DFT results

| Crystal | Symmetry | Case | Theory | two-pitch best-focus delta of the mask [nm] | Dense L/S contrast of the mask [%] |
|---|---|---|---|---|---|
| Rh₄TiSc₃AsTe₃ | No. 111 | gap: HSE06 | Meep, on r2SCAN with the gap of HSE06 | 5.8 | 96.3 |